{"compound": "CuHg2GaS4", "space_group": "I-4", "method": "r²SCAN", "remark": "may be too low, without LO-TO splitting", "highest phonon frequency [cm-1]": 354}
{"compound": "Sc3Te", "space_group": "P4/mmm", "method": "r²SCAN", "mean Bader charge (Te) [e]": -1.63}
{"compound": "calcium hafnium oxide", "space_group": "R-3", "system": "absolute temperature 600 K", "method": "r²SCAN", "median free path (heat carriers) [nm]": 34, "median speed (heat carriers) [km/s]": 2.9, "median lifetime (heat carriers) [ps]": 9.6}
{"compound": "In3AsSe3", "space_group": "Cm", "method": "r²SCAN+rVV10", "field gradient Vzz (As) [×10²¹ V/m²]": 3.51, "field gradient's asymmetry (As)": 0.95, "quadrupole coupling size (As) [MHz]": 26.4, "highest NQR line (As) [MHz]": 15.0}
{"compound": "magnesium carbodiimide", "space_group": "P63/mmc", "system": "Cu replacing Mg", "method": "HSE", "transition level above valence band (+1/0) [eV]": 0.18, "transition level below conduction band (+1/0) [eV]": 4.79, "transition level above valence band (0/-1) [eV]": 2.24, "transition level below conduction band (0/-1) [eV]": 2.73}
{"compound": "LaN2", "space_group": "C2/c", "method": "r²SCAN", "unscreened plasma energy of free electrons [eV]": 4.94, "least unscreened plasma energy over polarisations [eV]": 2.93, "lowest plasmon [eV]": 2.47, "width of clear window above plasmon [eV]": 0.33, "sunlight absorbed by an opaque piece [%]": 44}
{"compound": "Y2MnPd3Si4", "space_group": "P-4m2", "method": "r²SCAN", "energy of formation [eV/atom]": -0.9}
{"compound": "Na8As2Te", "space_group": "Immm", "method": "r²SCAN", "bulk modulus [GPa]": 25}